Calculated properties

Cu₂MoO₄ (space group Fddd); DFT (r2SCAN); electron polaron level depth (E_CBM − ε_pol) 0.75 eV; self-trapping energy EST for electrons 0.21 eV; E_CBM − E_level for an electron self-trapped on molybdenum 0.75 eV